Within DFT (r2SCAN), KAg3Hg2Ge2S8 [P-4] is found to have a magnetic moment of 0.00 μB/formula unit.
Co4IrAl5 [P4/mmm] was studied in MS-B86bl (remark: doubtful), where its magnetic moment equals 0.17 μB/formula unit.